formula	space group	system	functional	remark	result
Rb2Cd(SeO3)2	R-3m	Cl_O center	r2SCAN with HSE06 band edges	-	number of unpaired electrons per defect of charge +1 0.00; number of unpaired electrons per defect of charge 0 1; number of unpaired electrons per defect of charge -1 0.00
Ba3TiS5	I4/mcm	Nb_Ti center	r2SCAN+rVV10 with HSE06 band edges	further charges may be stable	number of unpaired electrons per defect of charge +1 0.00; number of unpaired electrons per defect of charge 0 1
chalcopyrite AgGaSe2	I-42d	N on Se's site	r2SCAN+rVV10 with HSE06 band edges	further charges may be stable	number of unpaired electrons per defect of charge 0 1; number of unpaired electrons per defect of charge -1 0.00
Nb2Pd3Se8	Pbam	interstitial Pd	r2SCAN with HSE06 band edges	further charges may be stable	number of unpaired electrons per defect of charge +1 1; number of unpaired electrons per defect of charge 0 0.00
Sr2Zr7O16	R-3	V_Zr center, 18f site, fractional coordinates 0.0, 0.37, 0.89	r2SCAN with HSE06 band edges	-	number of unpaired electrons per defect of charge +3 1; number of unpaired electrons per defect of charge +2 0.00; number of unpaired electrons per defect of charge +1 1; number of unpaired electrons per defect of charge 0 2; number of unpaired electrons per defect of charge -1 1; number of unpaired electrons per defect of charge -2 0.00
Cs2Pd(N3)4	P21/c	O on N's site, site 4e at 0.23 0.52 0.08	r2SCAN with HSE06 band edges	-	number of unpaired electrons per defect of charge +1 0.00; number of unpaired electrons per defect of charge 0 1; number of unpaired electrons per defect of charge -1 0.00
Te2Se	P6_3mc	O_Se center	r2SCAN+rVV10 with HSE06 band edges	-	number of unpaired electrons per defect of charge 0 0.00; number of unpaired electrons per defect of charge -1 1
Ag2GeTeS2	Imm2	N on S's site	r2SCAN+rVV10 with HSE06 band edges	-	number of unpaired electrons per defect of charge 0 1; number of unpaired electrons per defect of charge -1 0.00
HfZrO4	Cmmm	C on Zr's site	r2SCAN with HSE06 band edges	-	number of unpaired electrons per defect of charge +4 0.00; number of unpaired electrons per defect of charge +1 1; number of unpaired electrons per defect of charge 0 0.00; number of unpaired electrons per defect of charge -2 0.00
C7H6Cl2N4	P2_1/c	O_Cl center, Wyckoff position 4e at (0.39, 0.1, 0.78)	r2SCAN+rVV10 with HSE06 band edges	-	number of unpaired electrons per defect of charge 0 1; number of unpaired electrons per defect of charge -1 0.00
Ba4MgSi2N6	Fddd	V_N center, 32h site at (0.09, 0.37, 0.44)	r2SCAN with HSE06 band edges	further charges may be stable	number of unpaired electrons per defect of charge +3 0.00; number of unpaired electrons per defect of charge +2 1; number of unpaired electrons per defect of charge +1 0.00
15R-zinc monosulfide	-	V_Zn center, on the 3a site, fractional coordinates 0, 0, 0	r2SCAN with HSE06 band edges	further charges may be stable	number of unpaired electrons per defect of charge +2 0.00; number of unpaired electrons per defect of charge -1 1; number of unpaired electrons per defect of charge -2 0.00
Sr2TiO(PO4)2	Cc	La_Sr center, on the 4a site, fractional coordinates 0, 0.38, 0.5	r2SCAN with HSE06 band edges	further charges may be stable	number of unpaired electrons per defect of charge +1 0.00; number of unpaired electrons per defect of charge 0 1
Ba2TiS4	P2_1/m	Ba_i center	r2SCAN+rVV10 with HSE06 band edges	further charges may be stable	number of unpaired electrons per defect of charge +2 0.00; number of unpaired electrons per defect of charge +1 1
Ba3In4O9	R32	V_O center, 9d site (0.46, 0, 0)	r2SCAN with HSE06 band edges	further charges may be stable; The perfect crystal gains by a distortion that a defect or a carrier set off in another calculation, so it is probably unstable at 0 K, and these numbers are for the undistorted form	number of unpaired electrons per defect of charge +2 0.00; number of unpaired electrons per defect of charge +1 1; number of unpaired electrons per defect of charge 0 0.00
Ge3SeS2	P2_1/m	Ga_Ge center, Wyckoff position 2e at (0.34, 0.25, 0.83)	r2SCAN+rVV10 with HSE06 band edges	-	number of unpaired electrons per defect of charge 0 1; number of unpaired electrons per defect of charge -1 0.00
CsTaB2O6	Pmn2_1	Be_B center	r2SCAN with HSE06 band edges	further charges may be stable	number of unpaired electrons per defect of charge 0 1; number of unpaired electrons per defect of charge -1 0.00
ordered ZnSn0.5Si0.5P2	I-4	V_Sn center	r2SCAN with HSE06 band edges	further charges may be stable	number of unpaired electrons per defect of charge +2 0.00; number of unpaired electrons per defect of charge +1 1; number of unpaired electrons per defect of charge 0 0.00; number of unpaired electrons per defect of charge -3 1; number of unpaired electrons per defect of charge -4 0.00
Ba2ZnSi2O7	C2/c	Mn_Zn center	r2SCAN with HSE06 band edges	further charges may be stable	number of unpaired electrons per defect of charge +2 3; number of unpaired electrons per defect of charge +1 4; number of unpaired electrons per defect of charge 0 5
Sr4Nb2O9	P6_3/m	Cl_O center, site multiplicity 12, Wyckoff letter i, coordinates 0.08, 0.35, 0.6	r2SCAN with HSE06 band edges	-	number of unpaired electrons per defect of charge +1 0.00; number of unpaired electrons per defect of charge 0 1; number of unpaired electrons per defect of charge -1 0.00
bismuth scandium oxide	C2/c	Cl_O center, 8f site, fractional coordinates 0.16, 0.46, 0.37	r2SCAN with HSE06 band edges	-	number of unpaired electrons per defect of charge +1 0.00; number of unpaired electrons per defect of charge 0 1; number of unpaired electrons per defect of charge -1 0.00
Na2Sb4O7	C2/c	Mg on Na's site	r2SCAN with HSE06 band edges	-	number of unpaired electrons per defect of charge +1 0.00; number of unpaired electrons per defect of charge 0 1; number of unpaired electrons per defect of charge -1 0.00
Na2HfSi2O7	P-1	V_Hf center	r2SCAN with HSE06 band edges	-	number of unpaired electrons per defect of charge 0 2; number of unpaired electrons per defect of charge -1 1; number of unpaired electrons per defect of charge -3 1; number of unpaired electrons per defect of charge -4 0.00
Sr3P4	Fdd2	Ge_P center, Wyckoff position 16b at (0.08, 0.5, 1.0)	r2SCAN+rVV10 with HSE06 band edges	-	number of unpaired electrons per defect of charge +1 0.00; number of unpaired electrons per defect of charge 0 1; number of unpaired electrons per defect of charge -1 0.00